ZnMnTa2O8 (C2) by r2SCAN+U shifted to the HSE06 gap → onset of direct absorption at 1 per μm 3.20 eV, theoretical onset above band gap 0.10 eV, onset of direct absorption at 10 per μm 3.64 eV, direct absorption at 589 nm 0.00 per μm, efficiency of an ideal solar cell 0.5 μm thick by direct absorption 2.8 %
NaMgGa(SO4)3 (R3c) by r2SCAN shifted to the HSE06 gap → onset of direct absorption at 1 per μm 6.48 eV, theoretical onset above band gap 0.63 eV, onset of direct absorption at 10 per μm 8.25 eV, direct absorption at 589 nm 0.00 per μm, efficiency of an ideal solar cell 0.5 μm thick by direct absorption 0.0 %